First-principles data

Crystal, Symmetry, Case, Theory, Result
CuPd3, Cmmm, -0.8% equibiaxial strain in (001), PET-OMAD-S (machine-learned potential), strain energy 1.496 meV atom⁻¹; mean in-plane normal stress in the tension-positive convention -2.174 GPa
InGaN2, R3m, "+3.6% uniaxial strain along [0001], other dimensions held", PBEsol, strain energy 16.16 meV atom⁻¹; uniaxial stress (tension positive) 10.69 GPa
zinc aluminate spinel, -, "+2.4% strain along the [001] axis, no transverse cell relaxation", PBEsol, strain energy 4.314 meV atom⁻¹; uniaxial stress (tension positive) 6.679 GPa
low quartz (silicon dioxide), -, +3% equibiaxial strain in (0001), PET-MAD-S 1.6 (machine-learned potential), strain energy 6.241 meV atom⁻¹; mean in-plane normal stress in the tension-positive convention 2.461 GPa
beta-sodium azide, -, "+1.6% biaxial strain in (0001), no Poisson relaxation", PET-OMAD-S (machine-learned potential), strain energy 1.091 meV atom⁻¹; mean in-plane normal stress in the tension-positive convention 0.739 GPa
Cu, Fm-3m, -1.6% biaxial strain in the (001) plane, EAM (force field), strain energy 1.882 meV atom⁻¹; mean in-plane normal stress in the tension-positive convention -1.599 GPa
NiPd2IrGe2, P-4m2, +1.2% uniaxial deformation along [100], MACE-MPA-0 (machine-learned potential), strain energy 0.375 meV atom⁻¹; uniaxial stress (tension positive) 0.687 GPa
fluorite-type PtSn2, Fm-3m, -3% uniaxial strain along [111], MACE-MPA-0 (machine-learned potential), strain energy 3.108 meV atom⁻¹; uniaxial stress (tension positive) -1.403 GPa